Simulation summary

r²SCAN run on Ni6Cu3Al in P21/m finished: conventional cell volume (Z = 2) = 219.4 Å³
rev-vdW-DF2 run on ordered In0.75Ga0.25N in R-3m finished: unit cell volume (hexagonal axes, 24 atoms) = 294.5 Å³
r²SCAN run on Sc2AgSn3 in C2/c finished: cell volume V (Z = 4) = 535.9 Å³
PET-OMat-S (machine-learned potential) run on Ni2GeSi in Pmc2_1 finished: conventional cell volume = 103.1 Å³, number of formula units Z = 2, volume per atom = 12.88 Å³
r2SCAN+SOC run on Cd3PCl3 in Pm finished: unit cell volume = 210.9 Å³, number of formula units Z = 1
r2SCAN+SOC run on KTlI2 in R3m finished: unit cell volume (hexagonal axes) = 533.2 Å³, number of formula units Z = 3
LDA run on NbN (niobium nitride) in Fm-3m finished: cell volume V = 83.26 Å³, number of formula units Z = 4, volume per atom = 10.41 Å³
PET-OMat-S (machine-learned potential) run on SrAu5 in P6/mmm finished: unit cell volume = 131.5 Å³, number of formula units Z = 1